DFT results

| Formula | Symmetry | Method | Result |
|---|---|---|---|
| PtNiSi₂ | Pmc2₁, no. 26 | TM | unit cell volume 105.7 Å³; number of atoms in the cell 8; volume per atom 13.21 Å³ |
| Pt₂SSe | P4̄m2, no. 115 | GGA-PBEsol | unit cell volume 79.00 Å³; number of formula units Z 1 |
| chalcopyrite ZnGeAs2 | I-42d | GGA-PBEsol | unit cell volume (16 atoms) 357.7 Å³ |
| ScRuP | P-62m | r2SCAN meta-GGA | unit cell volume (Z = 3) 134.0 Å³; volume per atom 14.89 Å³ |